{"compound": "defect chalcopyrite HgAl2S4", "method": "DFT-r2SCAN", "high-frequency relative permittivity": 5.26, "lowest optical phonon frequency ω_opt(Γ) [1/cm]": 62, "highest optical phonon frequency for q → 0 including the nonanalytic term [1/cm]": 496, "mean polar phonon frequency [1/cm]": 89}
{"compound": "SrGa2As2O7", "space_group": "R32", "method": "DFT-HSE06", "high-frequency relative permittivity": 2.96, "optical refractive index": 1.72, "birefringence magnitude": 0.103, "reflectance in the transparent region below the gap": 0.070, "optical polarizability [Å³ per formula unit]": 18.3}
{"compound": "rhombohedral La3BiO6", "space_group": "R-3", "method": "DFT-HSE06", "high-frequency relative permittivity": 4.21, "optical refractive index": 2.05, "birefringence magnitude": 0.044, "reflectance in the transparent region below the gap": 0.119, "optical polarizability [Å³ per formula unit]": 22.4}
{"compound": "rhombohedral Ca3Mn2O8", "space_group": "R-3m", "method": "r2SCAN+U and HSE06", "remark": "has imaginary modes", "high-frequency relative permittivity": 3.89, "optical refractive index": 1.97, "birefringence magnitude": 0.016, "reflectance in the transparent region below the gap": 0.107, "optical polarizability [Å³ per formula unit]": 18.8, "highest polar longitudinal optical phonon frequency [1/cm]": 979}
{"compound": "monoclinic TeSe3O9", "space_group": "Cc", "method": "DFT-HSE06", "high-frequency relative permittivity": 3.69, "optical refractive index": 1.92, "birefringence magnitude": 0.078, "reflectance in the transparent region below the gap": 0.099, "optical polarizability [Å³ per formula unit]": 21.8}
{"compound": "monoclinic TbB3O6", "space_group": "C2/c", "method": "DFT-HSE06", "high-frequency relative permittivity": 3.05, "optical refractive index": 1.75, "birefringence magnitude": 0.085, "reflectance in the transparent region below the gap": 0.074, "optical polarizability [Å³ per formula unit]": 9.29}
{"compound": "orthorhombic Ba5As2O2", "space_group": "Ima2", "method": "r2SCAN and r2SCAN+rVV10", "high-frequency relative permittivity": 6.56, "ionic dielectric constant ε_ion": 15.7, "optical refractive index": 2.56, "birefringence magnitude": 0.067, "reflectance in the transparent region below the gap": 0.192, "optical polarizability [Å³ per formula unit]": 44.3}
{"compound": "AgNb3O8", "space_group": "Ibam", "method": "DFT-HSE06", "high-frequency relative permittivity": 5.74, "optical refractive index": 2.40, "birefringence magnitude": 0.073, "reflectance in the transparent region below the gap": 0.169, "optical polarizability [Å³ per formula unit]": 19.7}
{"compound": "tetragonal CoAsO4", "space_group": "I4_1md", "method": "r2SCAN+U", "high-frequency relative permittivity": 5.85, "ionic dielectric constant ε_ion": 7.84, "optical refractive index": 2.42, "birefringence magnitude": 0.212, "reflectance in the transparent region below the gap": 0.172, "optical polarizability [Å³ per formula unit]": 7.91}
{"compound": "NZP-type CdZr4(PO4)6", "method": "DFT-r2SCAN", "high-frequency relative permittivity": 2.94, "ionic dielectric constant ε_ion": 6.13, "optical refractive index": 1.71, "birefringence magnitude": 0.001, "reflectance in the transparent region below the gap": 0.069, "optical polarizability [Å³ per formula unit]": 47.5}
{"compound": "tetragonal La8O8Te3Se", "space_group": "P4/mmm", "method": "DFT-HSE06", "high-frequency relative permittivity": 5.73, "optical refractive index": 2.39, "birefringence magnitude": 0.179, "reflectance in the transparent region below the gap": 0.169, "optical polarizability [Å³ per formula unit]": 64.3}
{"compound": "triclinic La2CrO2Se2", "space_group": "P-1", "method": "r2SCAN and HSE06", "high-frequency relative permittivity": 6.26, "ionic dielectric constant ε_ion": 14.2, "optical refractive index": 2.50, "birefringence magnitude": 0.227, "reflectance in the transparent region below the gap": 0.184, "optical polarizability [Å³ per formula unit]": 21.5}
{"compound": "Sr2Bi2O5", "space_group": "Ima2", "method": "DFT-HSE06", "high-frequency relative permittivity": 4.58, "optical refractive index": 2.14, "birefringence magnitude": 0.057, "reflectance in the transparent region below the gap": 0.132, "optical polarizability [Å³ per formula unit]": 20.9}
{"compound": "tetragonal AgBiMo4O14", "space_group": "I4", "method": "DFT-r2SCAN", "remark": "has imaginary modes", "high-frequency relative permittivity": 3.93, "ionic dielectric constant ε_ion": 14.5, "optical refractive index": 1.98, "birefringence magnitude": 0.113, "reflectance in the transparent region below the gap": 0.108, "optical polarizability [Å³ per formula unit]": 38.9}
{"compound": "rhombohedral K2Zr3OF12", "space_group": "R-3m", "method": "DFT-HSE06", "high-frequency relative permittivity": 2.40, "optical refractive index": 1.55, "birefringence magnitude": 0.027, "reflectance in the transparent region below the gap": 0.046, "optical polarizability [Å³ per formula unit]": 18.6}
{"compound": "trigonal Mg2TeS", "space_group": "P3m1", "method": "r2SCAN and r2SCAN+rVV10", "high-frequency relative permittivity": 4.50, "ionic dielectric constant ε_ion": 2.75, "optical refractive index": 2.12, "birefringence magnitude": 0.016, "reflectance in the transparent region below the gap": 0.129, "optical polarizability [Å³ per formula unit]": 14.2}
{"compound": "rhombohedral CaAl2Sb2O7", "space_group": "R32", "method": "DFT-HSE06", "high-frequency relative permittivity": 3.31, "optical refractive index": 1.82, "birefringence magnitude": 0.144, "reflectance in the transparent region below the gap": 0.084, "optical polarizability [Å³ per formula unit]": 18.9}
{"compound": "orthorhombic BaNb2O6", "space_group": "C222_1", "method": "DFT-HSE06", "high-frequency relative permittivity": 4.55, "optical refractive index": 2.13, "birefringence magnitude": 0.088, "reflectance in the transparent region below the gap": 0.131, "optical polarizability [Å³ per formula unit]": 16.1}
{"compound": "rhombohedral PbZrO3", "space_group": "R-3c", "method": "DFT-HSE06", "high-frequency relative permittivity": 5.58, "optical refractive index": 2.36, "birefringence magnitude": 0.037, "reflectance in the transparent region below the gap": 0.164, "optical polarizability [Å³ per formula unit]": 10.2, "experiment": "PbZrO3 (Pbam): electronic permittivity = 4.8, refractive index = 2.18 (at 589 nm, middle principal value)"}
{"compound": "orthorhombic Sc3MoO7", "space_group": "C222_1", "method": "DFT-HSE06", "high-frequency relative permittivity": 4.86, "optical refractive index": 2.20, "birefringence magnitude": 0.091, "reflectance in the transparent region below the gap": 0.141, "optical polarizability [Å³ per formula unit]": 16.9}
{"compound": "orthorhombic Rb2PtSe2", "space_group": "Immm", "method": "r2SCAN and r2SCAN+rVV10", "high-frequency relative permittivity": 5.42, "ionic dielectric constant ε_ion": 2.77, "optical refractive index": 2.33, "birefringence magnitude": 0.882, "reflectance in the transparent region below the gap": 0.159, "optical polarizability [Å³ per formula unit]": 20.4}
{"compound": "hexagonal Y2AgAuSe4", "space_group": "P-6m2", "method": "DFT-HSE06", "high-frequency relative permittivity": 5.49, "optical refractive index": 2.34, "birefringence magnitude": 0.289, "reflectance in the transparent region below the gap": 0.161, "optical polarizability [Å³ per formula unit]": 34.2}
{"compound": "tetragonal BaHI", "space_group": "P4/nmm", "method": "r2SCAN and r2SCAN+rVV10", "high-frequency relative permittivity": 4.23, "ionic dielectric constant ε_ion": 4.87, "optical refractive index": 2.06, "birefringence magnitude": 0.001, "reflectance in the transparent region below the gap": 0.120, "optical polarizability [Å³ per formula unit]": 10.6}
{"compound": "tetragonal Ca4Bi2Te", "space_group": "I-42d", "method": "r2SCAN and r2SCAN+rVV10", "high-frequency relative permittivity": 9.71, "ionic dielectric constant ε_ion": 8.50, "optical refractive index": 3.12, "birefringence magnitude": 0.011, "reflectance in the transparent region below the gap": 0.264, "optical polarizability [Å³ per formula unit]": 38.7}
{"compound": "orthorhombic BaNiC2", "space_group": "Amm2", "method": "DFT-r2SCAN", "high-frequency relative permittivity": 11.4, "ionic dielectric constant ε_ion": 6.94, "optical refractive index": 3.38, "birefringence magnitude": 0.834, "reflectance in the transparent region below the gap": 0.295, "optical polarizability [Å³ per formula unit]": 11.7}
{"compound": "trigonal TlSbO3", "space_group": "P-31c", "method": "DFT-HSE06", "high-frequency relative permittivity": 4.07, "optical refractive index": 2.02, "birefringence magnitude": 0.060, "reflectance in the transparent region below the gap": 0.114, "optical polarizability [Å³ per formula unit]": 10.4}
{"compound": "cubic HfVF6", "space_group": "Fm-3m", "method": "r2SCAN+U and HSE06", "remark": "has imaginary modes", "high-frequency relative permittivity": 2.07, "ionic dielectric constant ε_ion": 2.26, "optical refractive index": 1.44, "birefringence magnitude": 0.000, "reflectance in the transparent region below the gap": 0.033, "optical polarizability [Å³ per formula unit]": 8.50}
{"compound": "HoP5", "space_group": "P21/m", "method": "DFT-HSE06", "high-frequency relative permittivity": 10.6, "optical refractive index": 3.26, "birefringence magnitude": 0.176, "reflectance in the transparent region below the gap": 0.281, "optical polarizability [Å³ per formula unit]": 22.0}
{"compound": "tetragonal Sr2CoN2", "space_group": "I4/mmm", "method": "DFT-HSE06", "high-frequency relative permittivity": 5.73, "optical refractive index": 2.39, "birefringence magnitude": 0.229, "reflectance in the transparent region below the gap": 0.169, "optical polarizability [Å³ per formula unit]": 13.6}
{"compound": "monoclinic CaLa2B10O19", "space_group": "C2", "method": "DFT-r2SCAN", "high-frequency relative permittivity": 2.96, "ionic dielectric constant ε_ion": 5.50, "optical refractive index": 1.72, "birefringence magnitude": 0.058, "reflectance in the transparent region below the gap": 0.070, "optical polarizability [Å³ per formula unit]": 31.2}
{"compound": "orthorhombic KMnBr3", "space_group": "Pnma", "method": "r2SCAN+U+rVV10 and PBEsol+U", "high-frequency relative permittivity": 3.60, "ionic dielectric constant ε_ion": 4.15, "optical refractive index": 1.90, "birefringence magnitude": 0.056, "reflectance in the transparent region below the gap": 0.096, "optical polarizability [Å³ per formula unit]": 15.6}
{"compound": "triclinic La2ZnCrO6", "space_group": "P-1", "method": "DFT-HSE06", "high-frequency relative permittivity": 5.17, "optical refractive index": 2.27, "birefringence magnitude": 0.116, "reflectance in the transparent region below the gap": 0.152, "optical polarizability [Å³ per formula unit]": 16.6}